At the DFT-r2SCAN level, the 189Os Mössbauer spectrum of CsRbOsF6 (cesium rubidium osmium fluoride) (P312) shows an Os Mössbauer isomer shift with respect to the ¹⁸⁹Ir source of 1.55 mm/s.

At the DFT-r2SCAN level, the 189Os Mössbauer spectrum of Na3OsN3 (sodium osmium nitride) (Cmcm) shows an Os Mössbauer isomer shift with respect to the ¹⁸⁹Ir source of -4.18 mm/s.

At the DFT-r2SCAN level, the 189Os Mössbauer spectrum of Y3Os (Pnma) shows an Os Mössbauer isomer shift with respect to the ¹⁸⁹Ir source of -2.23 mm/s.